{"compound": "Sm3Cu4Ge4 (samarium copper germanide)", "space_group": "Immm, #71", "method": "r²SCAN", "free-carrier plasma energy without interband screening [eV]": 3.13, "minimum Drude plasma frequency over polarization directions [eV]": 2.50, "first (lowest) plasmon energy [eV]": 15.38, "fraction of incident sunlight absorbed by an opaque specimen [%]": 51, "visible transmittance T_vis at a film thickness of 10 nm [%]": 27, "hyperbolic bandwidth [eV]": 0.00}